Computed values

With r²SCAN, we obtain for chalcopyrite As2SnZn (I-42d) a cell volume V (16 atoms) of 404.5 Å³ and a volume per atom of 25.28 Å³.
With r²SCAN, we obtain for monoclinic K2Se5Sn2 (C2/c) a volume of the unit cell (Z = 4) of 1103 Å³.
Calculations on orthorhombic GaS (Pnnm) with GGA-PBEsol yield a volume of the conventional unit cell of 159.3 Å³ and a number of atoms in the cell of 8.
Calculations on Cs2IrClBr5 (I4mm) with GGA-PBEsol yield a volume of the conventional unit cell of 576.3 Å³ and a number of atoms in the cell of 18.
Calculations on Ta4Ru3Al (P4/mmm) with r²SCAN yield a unit cell volume (8 atoms) of 128.9 Å³ and a volume per atom of 16.11 Å³.
With r²SCAN, we obtain for tetragonal RuZn5 (I4) a unit cell volume of 1053 Å³ and a number of atoms in the cell of 72.
With PET-OMAD-S (machine-learned potential), we obtain for RhAl7 (P4/mmm) a unit cell volume of 121.4 Å³ and a number of atoms in the cell of 8.
Calculations on tetragonal Al3NiPt4Y2 (P-4m2) with r²SCAN yield a unit cell volume (Z = 1) of 177.4 Å³ and a volume per atom of 17.74 Å³.
With MACE-MPA-0 (machine-learned potential), we obtain for monoclinic O4SiSn (P21/c) a volume of the conventional unit cell of 121.6 Å³ and a number of formula units Z of 2.
Calculations on Fe5Ge (Cmmm) with HSE yield a cell volume of 153.5 Å³ and a number of formula units Z of 2.
With GGA-PBEsol, we obtain for cubic C2InSnY6 (Fm-3m) a unit cell volume (40 atoms) of 911.9 Å³ and a volume per atom of 22.80 Å³.
Calculations on cubic TeZn with vdW-DF-cx yield a unit cell volume (Z = 4) of 233.8 Å³ and a volume per atom of 29.22 Å³.
Calculations on rhombohedral Te2TlY (R3m) with vdW-DF3-opt1 yield a volume of the unit cell (hexagonal axes) of 404.2 Å³ and a number of formula units Z of 3.
With rev-vdW-DF2, we obtain for Sn4PtTe10 (P-3m1) a unit cell volume of 446.7 Å³ and a number of atoms in the cell of 15.
With r2SCAN+D3(BJ), we obtain for monoclinic Hf2PtS3SeTe2 (Cm) a unit cell volume (Z = 2) of 435.5 Å³.
Calculations on In3Ga2N2Sb3 (C2) with PET-MAD-S 1.6 (machine-learned potential) yield a cell volume V (20 atoms) of 466.7 Å³.